Computed values

Y2CSe in R-3m, No. 166, temperature: 300 by Boltzmann equation in PET-MAD, on a structure that the potential relaxed and DFT didn't → mean lattice thermal conductivity at 300 K by the Boltzmann equation in a learned potential 9.87 W/(m K), lattice thermal conductivity in its best direction at 300 K by the Boltzmann equation in a learned potential 11.59 W/(m K), lattice thermal conductivity in its worst direction at 300 K by the Boltzmann equation in a learned potential 9.00 W/(m K), ratio of the best direction's lattice thermal conductivity to the worst's at 300 K by the Boltzmann equation in a learned potential 1.29, mean lattice thermal conductivity with one isotope of each element at 300 K by the Boltzmann equation in a learned potential 10.34 W/(m K), mean width of the phonons, as a share of their frequency, at 300 K by the Boltzmann equation in a learned potential 1.47 %
Rb2Si4O9 in P-1, No. 2, temperature: 300 by Boltzmann equation in PET-MAD, on a structure that the potential relaxed and DFT didn't → mean lattice thermal conductivity at 300 K by the Boltzmann equation in a learned potential 0.77 W/(m K), lattice thermal conductivity in its best direction at 300 K by the Boltzmann equation in a learned potential 1.00 W/(m K), lattice thermal conductivity in its worst direction at 300 K by the Boltzmann equation in a learned potential 0.37 W/(m K), ratio of the best direction's lattice thermal conductivity to the worst's at 300 K by the Boltzmann equation in a learned potential 2.74, mean lattice thermal conductivity with one isotope of each element at 300 K by the Boltzmann equation in a learned potential 0.77 W/(m K), mean width of the phonons, as a share of their frequency, at 300 K by the Boltzmann equation in a learned potential 7.89 %
SrZn2N2 in P-3m1, No. 164, temperature: 300, grain: 1 by Boltzmann equation in PET-MAD, on a structure that the potential relaxed and DFT didn't → mean lattice thermal conductivity at 300 K by the Boltzmann equation in a learned potential 8.78 W/(m K), lattice thermal conductivity in its best direction at 300 K by the Boltzmann equation in a learned potential 9.17 W/(m K), lattice thermal conductivity in its worst direction at 300 K by the Boltzmann equation in a learned potential 8.59 W/(m K), ratio of the best direction's lattice thermal conductivity to the worst's at 300 K by the Boltzmann equation in a learned potential 1.07, mean lattice thermal conductivity with one isotope of each element at 300 K by the Boltzmann equation in a learned potential 9.03 W/(m K), mean width of the phonons, as a share of their frequency, at 300 K by the Boltzmann equation in a learned potential 2.98 %
Na3Li3As2 in P2_1/m, No. 11, temperature: 300 by Boltzmann equation in PET-MAD, on a structure that the potential relaxed and DFT didn't → mean lattice thermal conductivity at 300 K by the Boltzmann equation in a learned potential 1.34 W/(m K), lattice thermal conductivity in its best direction at 300 K by the Boltzmann equation in a learned potential 1.73 W/(m K), lattice thermal conductivity in its worst direction at 300 K by the Boltzmann equation in a learned potential 1.00 W/(m K), ratio of the best direction's lattice thermal conductivity to the worst's at 300 K by the Boltzmann equation in a learned potential 1.72, mean lattice thermal conductivity with one isotope of each element at 300 K by the Boltzmann equation in a learned potential 1.34 W/(m K), mean width of the phonons, as a share of their frequency, at 300 K by the Boltzmann equation in a learned potential 4.40 %
Y2W3O12 in C2/c, temperature: 300 by Boltzmann equation in PET-MAD, on a structure that the potential relaxed and DFT didn't → mean lattice thermal conductivity at 300 K by the Boltzmann equation in a learned potential 1.47 W/(m K), lattice thermal conductivity in its best direction at 300 K by the Boltzmann equation in a learned potential 1.65 W/(m K), lattice thermal conductivity in its worst direction at 300 K by the Boltzmann equation in a learned potential 1.33 W/(m K), ratio of the best direction's lattice thermal conductivity to the worst's at 300 K by the Boltzmann equation in a learned potential 1.24, mean lattice thermal conductivity with one isotope of each element at 300 K by the Boltzmann equation in a learned potential 1.47 W/(m K), mean width of the phonons, as a share of their frequency, at 300 K by the Boltzmann equation in a learned potential 3.30 %